1. Zr5TiN6 (space group C2/m): DFT (r2SCAN) plasma frequency 7.44 eV, rms Fermi velocity 8.31 ×10⁵ m/s, resistivity times mean free path 7.69 ×10⁻¹⁶ Ω m², lowest plasma frequency 7.32 eV, highest plasma frequency 7.60 eV, resistivity times mean free path along best axis 7.36 ×10⁻¹⁶ Ω m²
2. Sn4As3Se (space group Cmmm): r2SCAN+rVV10 plasma frequency 6.65 eV, rms Fermi velocity 10.9 ×10⁵ m/s, resistivity times mean free path 12.5 ×10⁻¹⁶ Ω m², lowest plasma frequency 6.57 eV, highest plasma frequency 6.80 eV, resistivity times mean free path along best axis 12.5 ×10⁻¹⁶ Ω m²
3. Ag4GaAl3 (space group C2/m): DFT (r2SCAN) plasma frequency 7.44 eV, rms Fermi velocity 10.6 ×10⁵ m/s, resistivity times mean free path 9.78 ×10⁻¹⁶ Ω m², lowest plasma frequency 6.30 eV, highest plasma frequency 8.15 eV, resistivity times mean free path along best axis 8.20 ×10⁻¹⁶ Ω m²
4. WNi4Ru (space group F-43m): DFT (r2SCAN) plasma frequency 3.00 eV, rms Fermi velocity 3.04 ×10⁵ m/s, resistivity times mean free path 19.0 ×10⁻¹⁶ Ω m², spin polarisation of current 80 %
5. La2Sc4Sn3O2 (space group I4/mmm): DFT (r2SCAN) plasma frequency 1.79 eV, rms Fermi velocity 2.93 ×10⁵ m/s, resistivity times mean free path 48.2 ×10⁻¹⁶ Ω m², lowest plasma frequency 1.16 eV, highest plasma frequency 2.03 eV, resistivity times mean free path along best axis 38.1 ×10⁻¹⁶ Ω m²
6. Ca3Bi2Sb (space group P6_3/mcm): r2SCAN+rVV10 plasma frequency 4.70 eV, rms Fermi velocity 10.4 ×10⁵ m/s, resistivity times mean free path 27.3 ×10⁻¹⁶ Ω m², lowest plasma frequency 1.52 eV, highest plasma frequency 7.85 eV, resistivity times mean free path along best axis 11.2 ×10⁻¹⁶ Ω m²
7. NaCaNi (space group P-3m1): DFT (r2SCAN) plasma frequency 4.19 eV, rms Fermi velocity 6.17 ×10⁵ m/s, resistivity times mean free path 19.1 ×10⁻¹⁶ Ω m², lowest plasma frequency 3.51 eV, highest plasma frequency 4.50 eV, resistivity times mean free path along best axis 16.4 ×10⁻¹⁶ Ω m²
8. Nb6VSn (space group Cmmm): DFT (r2SCAN) plasma frequency 3.30 eV, rms Fermi velocity 3.04 ×10⁵ m/s, resistivity times mean free path 15.2 ×10⁻¹⁶ Ω m², lowest plasma frequency 2.89 eV, highest plasma frequency 3.95 eV, resistivity times mean free path along best axis 11.1 ×10⁻¹⁶ Ω m²
9. CaScRuO6 (space group P-31c): DFT (r2SCAN) plasma frequency 0.53 eV, rms Fermi velocity 0.90 ×10⁵ m/s, resistivity times mean free path 168 ×10⁻¹⁶ Ω m², lowest plasma frequency 0.48 eV, highest plasma frequency 0.56 eV, resistivity times mean free path along best axis 156 ×10⁻¹⁶ Ω m²
10. Nb3C2 (space group P-3m1): DFT (r2SCAN) plasma frequency 2.58 eV, rms Fermi velocity 3.09 ×10⁵ m/s, resistivity times mean free path 25.0 ×10⁻¹⁶ Ω m², lowest plasma frequency 1.20 eV, highest plasma frequency 3.05 eV, resistivity times mean free path along best axis 18.6 ×10⁻¹⁶ Ω m²
11. La2Pd3GaSi4 (space group P-4m2): DFT (r2SCAN) plasma frequency 4.58 eV, rms Fermi velocity 6.65 ×10⁵ m/s, resistivity times mean free path 16.4 ×10⁻¹⁶ Ω m², lowest plasma frequency 2.47 eV, highest plasma frequency 5.33 eV, resistivity times mean free path along best axis 12.3 ×10⁻¹⁶ Ω m²
12. GaHf4S8 (space group F-43m): DFT (r2SCAN) plasma frequency 2.89 eV, rms Fermi velocity 4.11 ×10⁵ m/s, resistivity times mean free path 25.8 ×10⁻¹⁶ Ω m²
13. Ba4PdPt (space group C2/c): r2SCAN+rVV10 plasma frequency 2.19 eV, rms Fermi velocity 4.00 ×10⁵ m/s, resistivity times mean free path 43.0 ×10⁻¹⁶ Ω m², lowest plasma frequency 1.81 eV, highest plasma frequency 2.39 eV, resistivity times mean free path along best axis 36.9 ×10⁻¹⁶ Ω m²
14. CaCu6Ge2 (space group P4/mmm): DFT (r2SCAN) plasma frequency 5.66 eV, rms Fermi velocity 8.16 ×10⁵ m/s, resistivity times mean free path 12.9 ×10⁻¹⁶ Ω m², lowest plasma frequency 5.00 eV, highest plasma frequency 5.96 eV, resistivity times mean free path along best axis 11.4 ×10⁻¹⁶ Ω m²
15. K2CeU2S6 (space group C2/m): r2SCAN+rVV10 plasma frequency 0.31 eV, rms Fermi velocity 0.86 ×10⁵ m/s, resistivity times mean free path 508 ×10⁻¹⁶ Ω m², lowest plasma frequency 0.04 eV, highest plasma frequency 0.43 eV, resistivity times mean free path along best axis 264 ×10⁻¹⁶ Ω m²
16. PdAgAuIn (space group F-43m): DFT (r2SCAN) plasma frequency 8.29 eV, rms Fermi velocity 12.2 ×10⁵ m/s, resistivity times mean free path 8.73 ×10⁻¹⁶ Ω m²
17. Sc2PtAl8 (space group P4/mmm): DFT (r2SCAN) plasma frequency 4.78 eV, rms Fermi velocity 7.01 ×10⁵ m/s, resistivity times mean free path 16.1 ×10⁻¹⁶ Ω m², lowest plasma frequency 2.94 eV, highest plasma frequency 5.47 eV, resistivity times mean free path along best axis 12.8 ×10⁻¹⁶ Ω m²
18. RhPd2Al2 (space group Cmmm): DFT (r2SCAN) plasma frequency 5.35 eV, rms Fermi velocity 9.70 ×10⁵ m/s, resistivity times mean free path 17.6 ×10⁻¹⁶ Ω m², lowest plasma frequency 4.86 eV, highest plasma frequency 5.73 eV, resistivity times mean free path along best axis 14.8 ×10⁻¹⁶ Ω m²
19. CaAuIn2 (space group Cmcm): DFT (r2SCAN) plasma frequency 4.53 eV, rms Fermi velocity 8.10 ×10⁵ m/s, resistivity times mean free path 20.8 ×10⁻¹⁶ Ω m², lowest plasma frequency 4.11 eV, highest plasma frequency 5.04 eV, resistivity times mean free path along best axis 17.0 ×10⁻¹⁶ Ω m²
20. ThPt2Si2 (space group P4/nmm): DFT (r2SCAN) plasma frequency 4.06 eV, rms Fermi velocity 6.19 ×10⁵ m/s, resistivity times mean free path 19.0 ×10⁻¹⁶ Ω m², lowest plasma frequency 2.27 eV, highest plasma frequency 4.71 eV, resistivity times mean free path along best axis 14.1 ×10⁻¹⁶ Ω m²
21. YCoSi3 (space group I4mm): DFT (r2SCAN) plasma frequency 4.03 eV, rms Fermi velocity 5.86 ×10⁵ m/s, resistivity times mean free path 19.0 ×10⁻¹⁶ Ω m², lowest plasma frequency 3.60 eV, highest plasma frequency 4.22 eV, resistivity times mean free path along best axis 19.0 ×10⁻¹⁶ Ω m²
22. SrPdInGa (space group R3m): DFT (r2SCAN) plasma frequency 5.23 eV, rms Fermi velocity 6.90 ×10⁵ m/s, resistivity times mean free path 13.4 ×10⁻¹⁶ Ω m², lowest plasma frequency 3.99 eV, highest plasma frequency 5.75 eV, resistivity times mean free path along best axis 11.9 ×10⁻¹⁶ Ω m²
23. V3Mo4 (space group R-3): DFT (r2SCAN) plasma frequency 7.00 eV, rms Fermi velocity 7.01 ×10⁵ m/s, resistivity times mean free path 7.34 ×10⁻¹⁶ Ω m², lowest plasma frequency 6.84 eV, highest plasma frequency 7.32 eV, resistivity times mean free path along best axis 6.75 ×10⁻¹⁶ Ω m²
24. CaIrP (space group P2_13): DFT (r2SCAN) plasma frequency 2.68 eV, rms Fermi velocity 5.29 ×10⁵ m/s, resistivity times mean free path 36.5 ×10⁻¹⁶ Ω m²
25. ZrV2Pd9 (space group R-3m): DFT (r2SCAN) plasma frequency 3.13 eV, rms Fermi velocity 3.15 ×10⁵ m/s, resistivity times mean free path 17.0 ×10⁻¹⁶ Ω m², lowest plasma frequency 1.93 eV, highest plasma frequency 3.58 eV, resistivity times mean free path along best axis 13.2 ×10⁻¹⁶ Ω m²
26. Ta3NbCo2 (space group Fmm2): DFT (r2SCAN) plasma frequency 3.54 eV, rms Fermi velocity 3.06 ×10⁵ m/s, resistivity times mean free path 13.0 ×10⁻¹⁶ Ω m², lowest plasma frequency 3.48 eV, highest plasma frequency 3.64 eV, resistivity times mean free path along best axis 12.4 ×10⁻¹⁶ Ω m²
27. YFe4Ni8 (space group I4/mmm): DFT (r2SCAN) plasma frequency 4.38 eV, rms Fermi velocity 3.07 ×10⁵ m/s, resistivity times mean free path 11.1 ×10⁻¹⁶ Ω m², lowest plasma frequency 4.18 eV, highest plasma frequency 4.76 eV, resistivity times mean free path along best axis 8.42 ×10⁻¹⁶ Ω m²
28. FeNi3 (space group Imm2): DFT (r2SCAN) plasma frequency 6.49 eV, rms Fermi velocity 4.08 ×10⁵ m/s, resistivity times mean free path 6.68 ×10⁻¹⁶ Ω m², lowest plasma frequency 5.93 eV, highest plasma frequency 7.34 eV, resistivity times mean free path along best axis 4.33 ×10⁻¹⁶ Ω m²
29. Mn2Co4Zn3 (space group P-3m1): DFT (r2SCAN) plasma frequency 5.36 eV, rms Fermi velocity 3.96 ×10⁵ m/s, resistivity times mean free path 9.53 ×10⁻¹⁶ Ω m², lowest plasma frequency 5.19 eV, highest plasma frequency 5.45 eV, resistivity times mean free path along best axis 8.53 ×10⁻¹⁶ Ω m²
30. Ba2Ru4Ge3As (space group Amm2): DFT (r2SCAN) plasma frequency 2.87 eV, rms Fermi velocity 3.53 ×10⁵ m/s, resistivity times mean free path 22.4 ×10⁻¹⁶ Ω m², lowest plasma frequency 2.45 eV, highest plasma frequency 3.40 eV, resistivity times mean free path along best axis 15.8 ×10⁻¹⁶ Ω m²
31. Zr3Cu4Ge6 (space group I4/mmm): DFT (r2SCAN) plasma frequency 3.56 eV, rms Fermi velocity 5.90 ×10⁵ m/s, resistivity times mean free path 23.8 ×10⁻¹⁶ Ω m², lowest plasma frequency 2.37 eV, highest plasma frequency 4.03 eV, resistivity times mean free path along best axis 19.1 ×10⁻¹⁶ Ω m²
32. Y2NiRhO6 (space group P2_1/c): r2SCAN+U plasma frequency 0.48 eV, rms Fermi velocity 0.97 ×10⁵ m/s, resistivity times mean free path 241 ×10⁻¹⁶ Ω m², lowest plasma frequency 0.42 eV, highest plasma frequency 0.56 eV, resistivity times mean free path along best axis 211 ×10⁻¹⁶ Ω m²